rSCAN run on Rh2Ni3Y in P6/mmm (remark: another spin order may be lower) finished: net moment per formula unit = 2.52 μB